Calculated properties

With r2SCAN+SOC, we obtain for WCo4 (I4/m) (remark: another spin order may be lower) a total magnetic moment of 5.31 μB per formula unit. Calculations on tetragonal Co2Pt (I4/mmm, No. 139) with BEEF-vdW yield a total magnetic moment of 3.75 μB per formula unit. Calculations on trigonal CsAu3In6 (P-3m1, No. 164) with r²SCAN yield a total magnetic moment of 0.00 μB per formula unit. Calculations on orthorhombic ScPd2 (Fddd, No. 70) with r²SCAN yield a total magnetic moment of 0.00 μB per formula unit. Calculations on trigonal InMnVCl6 (P312, No. 149) with LDA+U (remark: another spin order may be lower) yield a total magnetic moment of 7.00 μB per formula unit. With r²SCAN, we obtain for orthorhombic Mn2Co3Si (Cmmm, No. 65) a total magnetic moment of 9.12 μB per formula unit. Calculations on zinc-blende AlP (F-43m) with B3LYP yield a total magnetic moment of 0.00 μB per formula unit. With r2SCAN+U, we obtain for cubic VSiF6 (Fm-3m, No. 225) (remark: the magnetic order is undecided) a total magnetic moment of 0.00 μB per formula unit. With r2SCAN+rVV10, we obtain for TlBeF3 (P21/m) a total magnetic moment of 0.00 μB per formula unit. Calculations on Sr3Tc2O5(OH)4 (C2) with r2SCAN+rVV10 yield a total magnetic moment of 0.00 μB per formula unit. Calculations on V4AlC3 MAX phase (P6_3/mmc, No. 194) with r²SCAN yield a total magnetic moment of 0.00 μB per formula unit. Calculations on LaHfNbO5 (Pbam) with r²SCAN yield a total magnetic moment of 0.00 μB per formula unit.